Simulation summary

When TaZr4Zn3 [P4/mmm] is calculated with DFT-r2SCAN, the unit cell volume is 151.9 Å³ and the number of formula units Z is 1.

When ordered HfGe0.5Si0.5O4 [Pm] is calculated with DFT-PBEsol, the unit cell volume (12 atoms) is 126.4 Å³.

When Ag2NiF6 [P21/c] is calculated with DFT-r2SCAN, the unit cell volume (18 atoms) is 240.7 Å³.

When Ca3V5O12 [R-3c] is calculated with r2SCAN+U, the unit cell volume (hexagonal axes, Z = 12) is 2873 Å³ and the volume per atom is 11.97 Å³.

We ran DFT-r2SCAN on B2 TiRu [Pm-3m] and found that its unit cell volume is 28.93 Å³ and its number of atoms in the cell is 2.

We ran MACE-MPA-0 (machine-learned potential) on NbTaC2 [P4/mmm] and found that its unit cell volume is 45.24 Å³, its number of formula units Z is 1 and its volume per atom is 11.31 Å³.

When ordered Hf0.5Ti0.5O2 [Pmmn] is calculated with DFT-r2SCAN, the unit cell volume is 124.7 Å³, the number of atoms in the cell is 12 and the volume per atom is 10.39 Å³.

We ran DFT-HSE06 on ordered Mg0.25Zn0.75HfN2 [C2] and found that its unit cell volume (32 atoms) is 435.5 Å³ and its volume per atom is 13.61 Å³.

We ran DFT-r2SCAN on SrCdIn2Sn [I4mm] and found that its unit cell volume is 289.0 Å³ and its number of formula units Z is 2.

When NiAgCu3 [R3m] is calculated with EAM (force field), the unit cell volume (hexagonal axes, Z = 3) is 195.8 Å³.

We ran PET-OMat-S (machine-learned potential) on Y2CrCo2Al [C2/m] and found that its unit cell volume is 203.1 Å³ and its number of atoms in the cell is 12.

When V5S4 [I4/m] is calculated with DFT-PBE, the unit cell volume (Z = 2) is 254.7 Å³.